At the PET-MAD-S 1.6+D3(BJ) (machine-learned potential) level, Cs4K2Rb2SeS3 (Fmm2, orthorhombic) shows a volume of the unit cell of 1983 Å³ and a number of formula units Z of 4.

According to r²SCAN, DyZnAl (P63/mmc, hexagonal) has a volume of the unit cell of 122.8 Å³ and a number of atoms in the cell of 6.